DFT results

* BiAlBr6 [P-1]: r2SCAN+rVV10 net magnetic moment 0.00 μB per atom
* thallous chloride [P6$_{3}$/mmc]: r2SCAN+rVV10 formation energy -1.08 eV per atom [lab value: TlCl (Pm-3m): formation enthalpy -204.1 kJ/mol (298 K)]